Task: estimate the r2SCAN result for Co2GeSn2 (space group P-6m2, no. 187).
Answer: unit cell volume 89.05 Å³, number of formula units Z 1 and volume per atom 17.81 Å³

Task: estimate the PET-OMat-S (machine-learned potential) result for BaCaIn2Mg2 (space group P-3m1, no. 164).
Answer: cell volume 191.0 Å³ and number of formula units Z 1

Q: What does HSE06 give for N2TeTi2 (space group P-3m1, no. 164)?
A: The cell volume is 70.14 Å³ and the number of formula units Z is 1.

Q: What does r2SCAN+rVV10 give for SbSnTe3 (space group P21/m, no. 11)?
A: The volume of the conventional unit cell is 323.6 Å³, the number of atoms in the cell is 10 and the volume per atom is 32.36 Å³.